## cubic Ba$_2$LiOsO$_6$ [No. 225], W$_{Os}$ defect, 1 in 4
PET-MAD-S 1.6 (machine-learned potential) results
substitution energy: -5.1 eV

## SnSi4C2Ge3 [Cm], Bi substituting for Ge (site 3 of 3), 1 in 9
LDA results
remark: doubtful: it includes the strain energy of another functional's geometry
substitution energy: 1.7 eV

## tetragonal RuCo$_5$Al$_6$ [No. 123], Ir$_{Co}$ defect (site 1 of 3), 1 in 10
PBE results
substitution energy: -0.7 eV